Simulation summary

Task: estimate the r2SCAN meta-GGA result for ZnTe(001) contacted by Mo.
Answer: interfacial energy 1.71 J/m2

Q: What does r2SCAN meta-GGA give for AlSb(001) contacted by Pt2Ga3?
A: The interfacial energy is 0.30 J/m2.

Q: What does r2SCAN meta-GGA give for Si(111) contacted by YTe?
A: The interfacial energy is 0.43 J/m2.

Task: estimate the r2SCAN meta-GGA result for ZnO(0001) contacted by TiSi.
Answer: interfacial energy -1.40 J/m2